NbNd2KO6 in C2/m (T/K = 300) was studied in r²SCAN, where its phonon thermal conductivity (κ_ph) equals 4.2 W/m-K, its monoisotopic lattice thermal conductivity equals 4.2 W/m-K, its lattice thermal conductivity κ_L for 100 nm grains equals 2.9 W/m-K, its thermal diffusivity due to phonons equals 1.9 mm²/s, its heat capacity at constant volume (C_v) equals 2.20 MJ/(m³ K) and its heat-capacity-weighted anharmonic linewidth (% of frequency) equals 2.5.
Ru3MnSi8 in P4/mmm was studied in r²SCAN, where its formation energy per atom equals -0.35 eV atom⁻¹.
Within r²SCAN, Pd6Ba2SiAs in R-3m is found to have a L* (CIELAB colour) of 74, an a* value of -1, a CIELAB b* of 0.00 and a chroma in the CIE L*a*b* colour space of 1.
ZnCuPdY in R3m was studied in r²SCAN, where its optical absorption per unit volume of a small spherical particle in water between 400 and 700 nm equals 28 μm²/μm³ and its optical absorption per unit volume of a small spherical particle in water between 700 and 1350 nm equals 3.8 μm²/μm³.
C3H3O3N3 in C2/c was studied in r2SCAN+rVV10, where its Bader volume averaged over C sites equals 3.8 Å³, its Bader volume averaged over H sites equals 2.2 Å³, its Bader volume averaged over O sites equals 17.7 Å³ and its Bader volume averaged over N sites equals 14.0 Å³.
Ruddlesden–Popper potassium tetrafluoronickelate(II) was studied in r2SCAN+U, where its ratio of bulk to shear moduli (K/G) equals 2.05, its longitudinal wave speed c_L equals 5.18 km s⁻¹, its transverse speed of sound equals 2.81 km s⁻¹, its mean sound velocity v_m equals 3.14 km s⁻¹, its Debye temperature T_D equals 379 K and its minimum phonon thermal conductivity equals 0.99 W/m-K.
ZrTl3F7 in R3m was studied in r²SCAN, where its density-of-states mass of conduction electrons equals 0.80 m0, its effective conduction band density of states (300 K) equals 1.8e+19 cm⁻³, its gap to the next-higher conduction band equals 1.80 eV, its effective hole mass equals 3.3 m0, its valence-band density-of-states effective mass equals 6.6 m0 and its effective valence band density of states (300 K) equals 4.3e+20 cm⁻³.
Within HSE, Tl2TiO3 in Pnma is found to have a computed electronic band gap of 2.83 eV.
Within HSE, LiCrV(PO4)2F2 in P1 is found to have a computed electronic band gap of 2.51 eV.
Within r²SCAN, Ga4NbTi2 in I4/mmm is found to have an interband contribution to ε_2 at 3 eV of 14 and an interband contribution to ε_2 at 5 eV of 13.
C12H18CdN2O6 in C2/c was studied in r2SCAN+rVV10, where its formation energy per atom equals -0.38 eV atom⁻¹.
Within r2SCAN + spin-orbit coupling, n-type conduction in tin sesquioxide in C2/m is found to have a largest ratio of power factor to scattering time at 300 K with a thermopower of at least 100 μV/K in magnitude of 4.9 ×10¹⁰ W/(m K² s), a largest ratio of power factor to scattering time at 600 K with a thermopower of at least 100 μV/K in magnitude of 13 ×10¹⁰ W/(m K² s) and a largest ratio of power factor to scattering time at 900 K with a thermopower of at least 100 μV/K in magnitude of 32 ×10¹⁰ W/(m K² s).
Cs2MnI2Br4 in I4/mmm was studied in r2SCAN+U+rVV10, where its hole effective mass in the ab plane equals 1.4 m0 and its c-axis hole mass m_h,c equals 0.63 m0.
an In0.375Ga0.625P0.25Sb0.75/GaSb heterostructure, pseudomorphic on GaSb(001) was studied in HSE06 + spin-orbit coupling, where its conduction band discontinuity ΔE_c (positive if higher in the second layer) equals 0.233 eV, its valence band discontinuity ΔE_v (positive if higher in the first layer) equals -0.106 eV, its computed bandgap of the first layer equals 0.462 eV and its computed bandgap of the second layer equals 0.589 eV.
Within r2SCAN with HSE06 band edges, interstitial Cu in wurtzite BeO in P63mc (remark: further charges may be stable) is found to have a number of unpaired spins in charge state +3 of 2, a number of unpaired spins in charge state +2 of 1, a number of unpaired spins in charge state +1 of 0.00, a number of unpaired spins in charge state 0 of 1 and a number of unpaired spins in charge state -1 of 0.00.
Within r²SCAN, Ba2PtIrN2 in Pmmm is found to have a ħω_p,a of 5.9 eV, a ħω_p,b of 5.4 eV and an ω_p (E ∥ c) of 1.7 eV.
Al6PdSr2 in P-3m1 was studied in r²SCAN, where its computed electronic band gap equals 0.00 eV.
Within r2SCAN+rVV10 shifted to the HSE06 gap, C7H14O6P2 in C2/c is found to have a 589 nm refractive index for polarization 41° off the c-axis of 1.56, a refractive index along the b axis at 589 nm of 1.57 and a n (λ = 589 nm, E at 36° to a) of 1.59.
UEuRa2O6 in P21/c was studied in r²SCAN, where its plasma frequency equals 0.17 eV, its Fermi velocity v_F (rms) equals 0.11 ×10⁵ m/s, its product of resistivity and mean free path equals 206 ×10⁻¹⁶ Ω m², its min. plasma freq. equals 0.09 eV, its maximum plasma energy ħω_p equals 0.22 eV and its product of bulk resistivity and mean free path (ρ_0λ) along the optimal axis equals 147 ×10⁻¹⁶ Ω m².
Within r2SCAN+U, Sr2NiO3 in Immm is found to have a G-modulus of 70 GPa and a Young's modulus E of 175 GPa.
VZnAgSO3 in P1 was studied in GGA-PBEsol (remark: doubtful), where its harmonic mean of the directional hole effective masses equals 1.436 m0 and its maximum zone-centre vibrational frequency of the computational cell equals 853.8 cm⁻¹.
FeBaSeO6 in P312 was studied in M08-SO, where its total magnetic moment per atom equals 0.22 μB per atom.
Bi3Mn2 in R-3c was studied in MACE-MPA-0 (machine-learned potential), where its volume equals 25.2 A^3/atom.
Within r2SCAN+rVV10, Ba2ScZrSe6 in Fm-3m is found to have an ε_1 at 633 nm of 9.2 and an absorptive part ε_2 of the complex permittivity for 633 nm light of 5.2.
CaVRh2 in P4/mmm was studied in r²SCAN, where its electron occupation of the 3d subshell per vanadium atom equals 3.8, its vanadium 3d band centre (filled states only, Fermi level at zero) equals -2.63 eV, its electron occupation of the 4d subshell per rhodium atom equals 8.5 and its rhodium 4d band centre (filled states only, Fermi level at zero) equals -2.80 eV.
Within r2SCAN+rVV10, CdCaCs2As2 in P-4m2 is found to have a density-of-states mass of conduction electrons of 0.20 m0, an effective conduction band density of states (300 K) of 2.3e+18 cm⁻³, a gap to the next-higher conduction band of 0.80 eV, an effective hole mass of 1.2 m0, a valence-band density-of-states effective mass of 2.4 m0 and an effective valence band density of states (300 K) of 9.3e+19 cm⁻³.
AgAuIn2S4 in I-42m was studied in r2SCAN+rVV10 (remark: has imaginary modes), where its most negative vibrational frequency of the lattice equals -33 cm⁻¹.
Within r²SCAN, OsAmSr2O6 in P21/c is found to have an electron occupation of the 6d subshell per americium atom of 1.4, an americium 6d band centre (filled states only, Fermi level at zero) of -4.75 eV, an electron occupation of the 5f subshell per americium atom of 6.2, an americium 5f band centre (filled states only, Fermi level at zero) of -1.10 eV, an electron occupation of the 5d subshell per osmium atom of 5.3 and an osmium 5d band centre (filled states only, Fermi level at zero) of -4.73 eV.
Within r2SCAN+rVV10, TaAsO4 in C2/m (remark: has imaginary modes; without LO-TO splitting) is found to have a highest Γ-point phonon frequency of 891 cm⁻¹.
Al2MgSe4 in R-3m (T/K = 600) was studied in r2SCAN+rVV10, where its phonon thermal conductivity (κ_ph) equals 5.2 W/m-K, its monoisotopic lattice thermal conductivity equals 5.3 W/m-K, its lattice thermal conductivity κ_L for 100 nm grains equals 3.8 W/m-K, its thermal diffusivity due to phonons equals 3.1 mm²/s, its heat capacity at constant volume (C_v) equals 1.69 MJ/(m³ K) and its heat-capacity-weighted anharmonic linewidth (% of frequency) equals 2.4.
A Vac_La center in orthorhombic TiLa2O5 (Wyckoff 4c, x = 0.14, y = 0.25, z = 0.56, in the chemical potential limit that most favors the defect) was studied in r2SCAN with HSE06 band edges (remark: further charges may be stable), where its formation energy for E_F in the middle of the band gap equals 1.68 eV.
ZrTi4C4 in I4/m was studied in HSE, where its lowest optical phonon frequency at Γ (imaginary shown as negative) equals 191.3 cm⁻¹.